DFT results

Within PBEsol+DMFT at 600 K with a fixed double counting, Co₄Zn [R3̄m, rhombohedral] (double counting: fixed, bands: pbesol, kelvin: 600) is found to have a relative DMFT spectral weight of the magnetic ions at the poorer gap edge (taken as 0 for no gap or a gap set by a wide band) of 0.00 %.
Ta₂CoRu₅ [I4/mmm, tetragonal] (at p = 6 GPa) was studied in OFR2, where its atomic volume equals 13.7 Å³ per atom.
A Se_{P} center in HgP₂ [Pna2₁, orthorhombic] (4a site (0.01, 0.73, 0.15), most favorable growth conditions for the defect) was studied in r2SCAN with HSE06 band edges, where its formation energy in the +1 charge state with the Fermi level at the valence band maximum equals -0.06 eV, its formation energy in the 0 charge state with the Fermi level at the valence band maximum equals 1.71 eV and its formation energy in the -1 charge state with the Fermi level at the valence band maximum equals 2.76 eV.
Mg3VCo4 [R-3m] was studied in SevenNet-0 (machine-learned potential), where its compression modulus equals 146 GPa.
Ti₃Mn₃Ge₂Si [P6̄2m, hexagonal] was studied in r2SCAN meta-GGA, where its energy gain of the FM state over the most stable alternative spin configuration equals 94 meV per magnetic atom.
Within HSE06 hybrid DFT, Co₇Ge [Fm3̄m, cubic] is found to have a lowest zone-center optical phonon frequency (negative if imaginary) of 118.1 cm^-1.
Within r2SCAN+rVV10, amorphous Si77K14Mg9 oxide (remark: a learned potential made the glass; the cells have voids) is found to have a k_min(300 K) in the Cahill-Pohl model of 0.96 W/(m·K), a Cahill–Pohl κ_min in the high-temperature limit of 1.1 W/(m·K), a longitudinal acoustic velocity of 5.27 km/s and a shear sound velocity of 3.21 km/s.
Bi₂Ti₂O₇ [P4₁, tetragonal] was studied in r2SCANh, where its magnetization M equals 0.00 μB per atom.
Within r2SCAN+rVV10, Fe(C₃H₆O)₂(SCN)₂ [P1̄, triclinic] is found to have a vib. free energy (50 K) of 194 meV atom⁻¹, a vib. free energy (100 K) of 192 meV atom⁻¹, a vib. free energy (200 K) of 184 meV atom⁻¹, a vib. free energy (298 K) of 171 meV atom⁻¹, a vib. free energy (600 K) of 108 meV atom⁻¹ and a vib. free energy (1000 K) of -13 meV atom⁻¹.
NaMgPdCl₆ [C2/c, monoclinic] was studied in r2SCAN meta-GGA, where its Pd 4d orbital occupancy per atom equals 8.4, its band center ε_4d − E_VBM of occupied Pd states equals -3.45 eV, its Cl 3p orbital occupancy per atom equals 5.5 and its band center ε_3p − E_VBM of occupied Cl states equals -2.75 eV.
CuPdTeO6 [C2/c] was studied in r2SCAN meta-GGA, where its root-mean-square displacement of Cu along one axis at 0 K equals 0.043 Å, its root-mean-square displacement of Pd along one axis at 0 K equals 0.030 Å, its root-mean-square displacement of Te along one axis at 0 K equals 0.029 Å and its root-mean-square displacement of O along one axis at 0 K equals 0.053 Å.
Within MACE-MPA-0 (machine-learned potential), Na2YAgI2Br4 [P1] is found to have a compression modulus of 11 GPa.